Simulation summary

r2SCAN+rVV10 predicts that Au2CdAt4 (space group #121) has an energy of formation of -0.1 eV/atom.

DFT-r2SCAN predicts that CaAg2Au (space group Cmcm) has a states at the Fermi level of 0.32 per eV per atom.

DFT-r2SCAN predicts that the (110) surface of Zn2InTaN4 (space group Pmn21) (ending in In over N, from the bulk band edges) has a surface electron affinity of 3.3 eV.

r2SCANh gives LiMgAl7P8 (space group #216) a net moment of 0.0 μB/atom.

PBEsol+D3(BJ) predicts that CsCl-type BaS (at 1.5 GPa) has a mean electron mass of 0.29 m_e.

DFT-r2SCAN predicts that YScO3 (space group Pnma) (-2% uniaxial strain along [001]) has a lattice constant a of 5.750 Å, a lattice constant b of 7.987 Å, a lattice constant c of 5.321 Å, a density of 4.942 g/cm³, a mean distance to the nearest neighbour of 2.113 Å and a shortest distance from Sc to its first shell of neighbours of 2.073 Å. When unstrained YScO3 (perovskite, Pnma) is measured, the density is 4.931 g/cm³ (from unit-cell volume).

DFT-r2SCAN gives NaMoO3F (space group #11) an electron density of states mass of 17 m_e, an effective density of conduction states at 300 K of 1.7e+21 per cm³, a distance to the next conduction band of 0.00 eV, a hole mass of 8.2 m_e, a hole density of states mass of 10 m_e and an effective density of valence states at 300 K of 8.4e+20 per cm³.

r2SCAN shifted to the HSE06 gap with spin–orbit coupling gives Bi2Sn3S8 (space group #12) a computed onset above band gap of 0.44 eV, an onset of direct absorption at 10 per μm of 1.18 eV, a direct absorption at 589 nm of 15 per μm and an efficiency of an ideal solar cell 0.5 μm thick by direct absorption of 11.2 %.

r2SCAN+rVV10 predicts that C15H8F3NO2 (space group Cc) has an energy above hull of 269 meV/atom, a cohesive energy of 5.45 eV/atom and a density of 1.66 g/cm³.

DFT-r2SCAN predicts that SrCrN2 (space group P21/c) has an elastic constant (C46) of 5.4 GPa.

r2SCAN+rVV10 predicts that Cs2HfBi2 (space group #72) has a distance to the next valence band of 0.83 eV.

r2SCAN with HSE06 band edges predicts that oxygen-site nitrogen in Sc6MoO12 (space group #148) (site 18f at 0.03 0.18 0.88, in the growth that favours it most) (remark: further charges may be stable) has a formation energy with Fermi level in mid gap of 2.97 eV.

r2SCAN+rVV10 predicts that 1T-SnS2 has a volume of 23 Å³/atom.

r2SCAN+rVV10 shifted to the HSE06 gap gives WMo2Se4S2 (space group #156) a computed onset above band gap of 0.74 eV, an onset of direct absorption at 10 per μm of 2.07 eV and an efficiency of an ideal solar cell 0.5 μm thick by direct absorption of 13.7 %.

DFT-r2SCAN predicts that CrRuRh2 (space group #25) has a resistivity times mean free path along worst axis of 14.7 ×10⁻¹⁶ Ω m².

DFT-r2SCAN predicts that CaMg2Zn2Ga2 (space group #166) has a permittivity at 633 nm (ε1) of -0.15 and a permittivity at 633 nm (ε2) of 28.

HSE06 with spin–orbit coupling predicts that holes in AgB3O5 (space group #33) (remark: The holes are so heavy that they may hop rather than move in bands, which the calculation assumes) has a Seebeck coefficient at 900 K (doping 1e+18 per cm³) of 854 μV/K, a Seebeck coefficient at 900 K (doping 1e+19 per cm³) of 655 μV/K, a Seebeck coefficient at 900 K (doping 1e+20 per cm³) of 457 μV/K and a Seebeck coefficient at 900 K (doping 1e+21 per cm³) of 258 μV/K.

r2SCAN+U predicts that Sr7Mn4O13 (space group #14) has an energy above hull of 25 meV/atom and a density of 5.11 g/cm³.

r2SCAN+rVV10 predicts that BeHBr (space group Cmc21) has an electrons per atom (filled shells, H 1s) of 1.1, a band centre from the valence band top (filled shells, H 1s) of -3.22 eV, an electrons per atom (filled shells, Br 4p) of 5.2 and a band centre from the valence band top (filled shells, Br 4p) of -1.59 eV.

r2SCAN with spin–orbit coupling predicts that electrons in ordered Ba1.5Sr0.5NF (space group #8) has a Seebeck coefficient at 600 K (doping 1e+18 per cm³) of -622 μV/K, a Seebeck coefficient at 600 K (doping 1e+19 per cm³) of -424 μV/K, a Seebeck coefficient at 600 K (doping 1e+20 per cm³) of -233 μV/K and a Seebeck coefficient at 600 K (doping 1e+21 per cm³) of -76 μV/K.

HSE06 with spin-orbit coupling gives Au3TaTe4 (space group #215) a computed band gap of 1.6 eV.

rev-vdW-DF2 gives a sheet of Cu2TeCl6 (space group #148) (1 layer) a surface ionization energy of 6.2 eV.

r2SCAN with spin–orbit coupling predicts that LiAcHf2N4 (space group Cmcm) has a r2SCAN gap with the coupling of 0.40 eV.

DFT (LDA) gives LuTaO4 (space group #119) (remark: doubtful: the cell is unstable against strain in DFT) a bulk modulus of 186 GPa.